Computed values

We ran r2SCAN+U on FeTi3(PO4)6 (space group R3) and found that its shortest P–O distance is 1.52 Å, its shortest Ti–O distance is 1.92 Å and its shortest Fe–O distance is 1.98 Å.

We ran DFT (r2SCAN) on Ga4In5Cd (space group P4/mmm, #123) and found that its shortest In–Ga distance is 3.11 Å and its first-neighbor distance r(Cd–Cd) is 3.23 Å.

When IrTaB3 (space group Cmcm, #63) is calculated with DFT (r2SCAN), the first-neighbor distance r(B–B) is 1.80 Å, the shortest Ir–B distance is 2.18 Å and the shortest Ta–B distance is 2.43 Å.

We ran DFT (r2SCAN) on AlZnIr2Ni2Hf2 (space group P-4m2, #115) and found that its shortest Hf–Ir distance is 2.66 Å, its shortest Ir–Al distance is 2.66 Å, its shortest Hf–Ni distance is 2.68 Å and its shortest Ni–Zn distance is 2.68 Å.

When MoHf2Ba3O9 (space group C2/m, #12) is calculated with r2SCAN+U, the shortest Mo–O distance is 2.02 Å, the shortest Hf–O distance is 2.06 Å and the shortest Ba–O distance is 2.88 Å.

When InRh4La2Ge3 (space group P-4m2, #115) is calculated with DFT (r2SCAN), the shortest Rh–Ge distance is 2.44 Å, the shortest Rh–In distance is 2.63 Å and the shortest La–Rh distance is 3.24 Å.

When NdMg (space group Pm-3m) is calculated with DFT (r2SCAN), the shortest Nd–Mg distance is 3.37 Å.

When Cu2SrAs2 (space group I4/mmm, #139) is calculated with DFT (r2SCAN), the shortest Cu–As distance is 2.46 Å and the shortest Sr–As distance is 3.28 Å.

When AlZnSr2 (space group Amm2, #38) is calculated with DFT (r2SCAN), the shortest Zn–Al distance is 2.54 Å, the shortest Sr–Zn distance is 3.30 Å and the shortest Sr–Al distance is 3.31 Å.

We ran DFT (r2SCAN) on Fe2MnTa3 (space group Cmmm, #65) and found that its shortest Ta–Mn distance is 2.63 Å and its shortest Ta–Fe distance is 2.64 Å.

We ran DFT (r2SCAN) on In3AuTi4 (space group P4/mmm, #123) and found that its shortest Ti–Au distance is 2.84 Å, its first-neighbor distance r(In–In) is 2.98 Å and its first-neighbor distance r(Ti–Ti) is 2.98 Å.

We ran r2SCAN+rVV10 on C13H15BrF4N2 (space group Cc, #9) and found that its shortest C–H distance is 1.08 Å, its shortest C–F distance is 1.34 Å, its first-neighbor distance r(C–C) is 1.38 Å, its shortest C–N distance is 1.46 Å and its shortest H–Br distance is 2.57 Å.

We ran r2SCAN+rVV10 on MnBaSe3 (space group P6_3/mmc, #194) and found that its shortest Mn–Se distance is 2.48 Å and its shortest Ba–Se distance is 3.47 Å.

When NiCr3B6 (space group Amm2, #38) is calculated with DFT (r2SCAN), the first-neighbor distance r(B–B) is 1.70 Å, the shortest Ni–B distance is 2.10 Å and the shortest Cr–B distance is 2.12 Å.

We ran r2SCAN+U+rVV10 on CsCd2MnBr8 (space group P-1) and found that its shortest Mn–Br distance is 2.48 Å, its shortest Cd–Br distance is 2.55 Å and its shortest Cs–Br distance is 3.59 Å.

We ran DFT (r2SCAN) on AuAgLa2 (space group Pm, #6) and found that its shortest Ag–Au distance is 3.08 Å, its shortest La–Ag distance is 3.21 Å and its shortest La–Au distance is 3.21 Å.